{"formula": "orthorhombic Ba4OS3", "sg": "Pmm2", "xc": "r2SCAN+rVV10", "remark": "has imaginary modes; without LO-TO splitting", "maximum zone-center phonon frequency (no LO-TO splitting) [cm⁻¹]": 270}
{"formula": "monoclinic LaAuS2(010) surface", "sg": "C2/m", "case": "d_slab = 9.2 Å", "xc": "r2SCAN meta-GGA", "surface formation energy [J m-2]": 0.52}
{"formula": "tetragonal Ga2SiS", "sg": "I-42d", "xc": "r2SCAN meta-GGA", "1D u_rms(Ga) at 0 K [Å]": 0.045, "1D u_rms(Si) at 0 K [Å]": 0.050, "1D u_rms(S) at 0 K [Å]": 0.050}
{"formula": "monoclinic Y2Mn2Ge2C", "sg": "C2/m", "xc": "r2SCAN meta-GGA", "per-atom electron population of the occupied Y(4d) states": 2.1, "per-atom electron population of the occupied Mn(3d) states": 5.7, "band center ε_3d − EF of occupied Mn states [eV]": -2.93, "per-atom electron population of the occupied Ge(4s) states": 1.4, "band center ε_4s − EF of occupied Ge states [eV]": -9.22, "per-atom electron population of the occupied Ge(4p) states": 3.2}
{"formula": "trigonal CaGeWO6", "sg": "P-31c", "case": "temp. 300 K", "xc": "r2SCAN meta-GGA", "median speed of heat-carrying phonons along the lowest-κ direction [km/s]": 2.3, "median lifetime of phonons carrying heat along the worst-conducting direction [ps]": 12}
{"formula": "trigonal WMoCrC3(11-20) surface", "sg": "P3m1", "case": "d_slab = 4.3 Å", "xc": "MACE-MPA-0 (machine-learned potential)", "surface formation energy [J m-2]": 3.11}
{"formula": "tetragonal MgFeRhO4", "sg": "P4122", "xc": "r2SCAN+U", "shear modulus of elasticity [GPa]": 71.2, "Young's modulus [GPa]": 190, "Poisson ratio (ν)": 0.34, "density [g/cc]": 5.49, "modulus of hydrostatic compression [GPa]": 193, "A^U": 0.02}
{"formula": "orthorhombic Y2Mg3Au9", "sg": "C222", "xc": "r2SCAN meta-GGA", "mean atoms-in-molecules (AIM) basin volume for Y [Å3]": 15.3, "mean atoms-in-molecules (AIM) basin volume for Mg [Å3]": 5.7, "mean atoms-in-molecules (AIM) basin volume for Au [Å3]": 24.4}